Calculated properties

[r2SCAN meta-GGA] AuRhSnSe3 (Cmcm): density of states at the Fermi level with spin-orbit coupling = 0.37 per eV per atom
[r2SCAN meta-GGA] La12Ir5Pt2 (C2/m): density of states at the Fermi level with spin-orbit coupling = 0.79 per eV per atom, E_coh (SOC) = 5.36 eV per atom